[GAM] orthorhombic In3AlAs2Sb2 (space group No. 25): unit cell volume = 261.5 Å³, number of formula units Z = 1
[r²SCAN+rVV10] tetragonal KFeI4 (space group No. 88): unit cell volume = 987.6 Å³, number of formula units Z = 4
[r²SCAN] triclinic RuIrO3 (space group No. 1): unit cell volume (160 atoms) = 1763 Å³
[GGA-PBE] orthorhombic NbW (space group No. 65): unit cell volume = 67.72 Å³, number of atoms in the cell = 4
[EAM (force field)] orthorhombic Pd4Ni (space group No. 69): unit cell volume = 282.4 Å³, number of atoms in the cell = 20
[MACE-MPA-0 (machine-learned potential)] orthorhombic Ga4AlAsP4 (space group No. 44): unit cell volume (20 atoms) = 427.6 Å³, volume per atom = 21.38 Å³
[OFR2] 1T-TiS2: unit cell volume (3 atoms) = 58.02 Å³
[r²SCAN+rVV10] triclinic BaAl2TeI6 (space group No. 2): unit cell volume (Z = 2) = 818.0 Å³
[r²SCAN+rVV10] rhombohedral TlHg3Cd3GeAs3Se12 (space group No. 146): unit cell volume (hexagonal axes, 69 atoms) = 1973 Å³
[GGA-PBEsol] orthorhombic Au2O3 (space group No. 43): unit cell volume = 524.6 Å³, number of formula units Z = 8
[r²SCAN+rVV10] hexagonal Y5Sb3S (space group No. 193): unit cell volume (18 atoms) = 452.2 Å³
[r²SCAN] monoclinic Bi2Ni2S5 (space group No. 12): unit cell volume (36 atoms) = 733.7 Å³
[GGA-PBE] trigonal TaSi3C4 (space group No. 156): unit cell volume = 181.7 Å³, number of formula units Z = 2
[PET-OMat-S (machine-learned potential)] rhombohedral Li2Ag4ZnPb (space group No. 166): unit cell volume (hexagonal axes) = 432.6 Å³, number of formula units Z = 3
[B3LYP] tetragonal Zr2Ga (space group No. 140): unit cell volume (Z = 4) = 250.4 Å³
[r²SCAN] rhombohedral SrLaNiFeO6 (space group No. 146): unit cell volume (hexagonal axes) = 336.9 Å³, number of atoms in the cell = 30